{"compound": "CrMo3(112)", "space_group": "P4/nmm, no. 129", "method": "r2SCAN meta-GGA", "surface energy [J/m2]": 3.1}
{"compound": "SnNiSb(110)", "space_group": "Pmn2_1, no. 31", "system": "8.7 Å film", "method": "DFT-LDA", "remark": "doubtful: it includes the strain energy of another functional's geometry", "surface energy [J/m2]": 0.9}
{"compound": "Al3Fe2Mn(101)", "space_group": "P4/mmm, no. 123", "system": "5.4 Å film", "method": "GGA-PBEsol", "surface energy [J/m2]": 2.5}
{"compound": "HgMgSe2(110)", "space_group": "I-42d, no. 122", "method": "r2SCAN meta-GGA", "surface energy [J/m2]": 0.3}
{"compound": "gamma′-GaNi3(110)", "method": "r2SCAN meta-GGA", "surface energy [J/m2]": 2.2}
{"compound": "TiRu3Al2", "space_group": "P4/mmm", "system": "(110) surface, 8.5 Å film", "method": "r2SCAN meta-GGA", "surface energy [J/m2]": 2.5}
{"compound": "BiAlB2O6(11-1)", "space_group": "C2, no. 5", "method": "r2SCAN meta-GGA", "surface energy [J/m2]": 0.8}
{"compound": "clinopyroxene MgGeO3(110)", "method": "r2SCAN meta-GGA", "surface energy [J/m2]": 1.0}
{"compound": "Ag4Mg3(105)", "space_group": "I4/mmm, no. 139", "method": "r2SCAN meta-GGA", "surface energy [J/m2]": 1.0}
{"compound": "C4H20MnN4O18V6(001)", "space_group": "P-1, no. 2", "system": "outermost layer O (out of V2OH), subsurface V, a half layer of O, O, OH, OH2, CH, V2H (out of V2OH) and CNH", "method": "r²SCAN+U+rVV10", "surface energy [J/m2]": 0.5}
{"compound": "HfTiPd4Al2", "space_group": "P-6m2", "system": "(11-20) surface, 8.4 Å film", "method": "HISS", "remark": "doubtful: it includes the strain energy of another functional's geometry", "surface energy [J/m2]": 1.9}
{"compound": "MoCaSiO5(110)", "space_group": "C2/c, no. 15", "system": "outermost layer O, subsurface CaSiO", "method": "r²SCAN+U", "surface energy [J/m2]": 1.3}
{"compound": "V2P(10-11)", "space_group": "P-62m, no. 189", "method": "r2SCAN meta-GGA", "surface energy [J/m2]": 2.3}
{"compound": "Sr3Ta6Si4O26", "space_group": "P-62m", "system": "(0001) surface", "method": "r2SCAN meta-GGA", "surface energy [J/m2]": 1.0}
{"compound": "Al8In3LuSb12(-411)", "space_group": "P1, no. 1", "method": "r2SCAN meta-GGA", "surface energy [J/m2]": 0.6}
{"compound": "ZnMgSe2(100)", "space_group": "Pmn2_1, no. 31", "system": "outermost layer ZnMgSe2, subsurface ZnMgSe2", "method": "r²SCAN+rVV10", "surface energy [J/m2]": 0.5}
{"compound": "LiBeN", "space_group": "F-43m", "system": "(331) surface", "method": "r2SCAN meta-GGA", "surface energy [J/m2]": 1.0}
{"compound": "Cu2Nd4O7(201)", "space_group": "C2/m, no. 12", "method": "r²SCAN+U", "remark": "may be polar", "surface energy [J/m2]": 1.2}
{"compound": "Al2Tm5O2(011)", "space_group": "Imma, no. 74", "method": "r2SCAN meta-GGA", "surface energy [J/m2]": 1.0}
{"compound": "Mo2Ba3O8(100)", "space_group": "C2/c, no. 15", "method": "r2SCAN meta-GGA", "surface energy [J/m2]": 0.6}
{"compound": "Al2GaSb3(010)", "space_group": "Cc, no. 9", "method": "r²SCAN+rVV10", "surface energy [J/m2]": 0.7}
{"compound": "HfGeO4(100)", "space_group": "I4_1/amd, no. 141", "method": "r2SCAN meta-GGA", "surface energy [J/m2]": 1.0}
{"compound": "Ag2GeSTe2(010)", "space_group": "Cmc2_1, no. 36", "system": "10.9 Å film", "method": "r²SCAN+SOC", "remark": "doubtful: it includes the strain energy of another functional's geometry", "surface energy [J/m2]": 0.2}
{"compound": "ScHf5Pd16Si7", "space_group": "Pmm2", "system": "(010) surface", "method": "r2SCAN meta-GGA", "surface energy [J/m2]": 1.8}